First-principles data

CaTaNbO$_6$ (P3) was studied in r2SCANh, where its unit-cell volume (9 atoms) equals 119.2 Å³.

SrTiO$_3$ (P6$_3$/mmc) was studied in LDA, where its unit cell volume equals 354.6 Å³ and its number of formula units Z equals 6.

SrPb$_2$TeO$_6$ (Fm$\bar{3}$m) was studied in GGA-PBE, where its cell volume equals 634.4 Å³, its number of formula units Z equals 4 and its volume per atom equals 15.86 Å³.

Within r²SCAN, SnGe$_5$Si (P222$_1$) is found to have a unit cell volume (Z = 8) of 1338 Å³.

Within r²SCAN, CaCuAl4Ge2 (R-3m) is found to have a cell volume V (hexagonal axes) of 461.7 Å³ and a number of atoms in the cell of 24.

AgAl (Pm) was studied in LDA, where its unit cell volume (Z = 4) equals 125.9 Å³.

La2SbSe (C2/m) was studied in HSE03, where its volume of the conventional unit cell equals 253.3 Å³ and its number of formula units Z equals 2.

ScInN2 (Pmc21) was studied in PET-OMAD-S (machine-learned potential), where its unit cell volume equals 118.3 Å³, its number of formula units Z equals 2 and its volume per atom equals 14.79 Å³.